| Crystal | Symmetry | Case | Method | Remark | Result |
|---|---|---|---|---|---|
| ordered Ge0.3125Si0.6875 | P1 | electron trapped by its own lattice distortion | r2SCAN | no self-trapped carrier was found | trapping energy 0.00 eV |
| Ba2Zr7O16 | R-3 | self-trapped hole | r2SCAN | - | trapping energy 0.58 eV; height of the level above the top of the valence band 1.63 eV; energy cost of the lattice distortion 1.05 eV; activation energy for hopping 0.34 eV |
| ordered CuAlTe1.5Se0.5 | C2 | self-trapped hole (STH) | r2SCAN+rVV10 | no self-trapped carrier was found | trapping energy 0.00 eV |
| Ge3TeSe2 | P3m1 | self-trapped hole (STH) | r2SCAN+rVV10 | no self-trapped carrier was found | trapping energy 0.00 eV |